First-principles data

BaZn2Ge2 (I4/mmm); r2SCAN meta-GGA; atomic volume 22 Å^3/atom
RbMgBi (P4/nmm); r2SCAN+rVV10; lattice contribution to the thermal conductivity at 300 K, maximized over direction (Boltzmann equation, r2SCAN functional) 4.23 W/m-K
CsBa3GeCl3 (Pm-3m, No. 221); HSEsol; calculated band gap 0.0 eV
CuFeSe2 (I-42d); r2SCAN+rVV10; volumetric mass density 5.53 g/cc; cohesion energy 3.95 eV atom⁻¹; vs measured: density = 5.45 g/cm³ (eskebornite, X-ray density)
NaLiSe (F-43m, No. 216); HSE06@PBE; calculated band gap 3.5 eV
Cs2WO4 (Pnma, No. 62); r2SCAN+rVV10; E_form -2.4 eV atom⁻¹
VAlB4 (Immm); a learned potential, quasi-harmonic to first order, on a structure that the potential relaxed and DFT didn't; MLIP-predicted c-axis CTE at 300 K 12.5 10⁻⁶/K
rock-salt MgSe (Fm-3m, No. 225), +1.5% uniaxial strain along [110]; DFT (PBEsol); volumetric mass density 4.204 g/cc; average nearest-neighbour interatomic distance 2.716 Å; min. Se–1NN distance 2.716 Å; maximum first-shell bond length around selenium 2.741 Å; mean strain normal to the load axis -0.333 %; vs measured: unstrained MgSe (rock salt, Fm-3m): density = 4.21 g/cm³